## BaCaSi in P6̄2m, No. 189
DFT (r2SCAN) results
mean atomic volume: 33.2 Å³/atom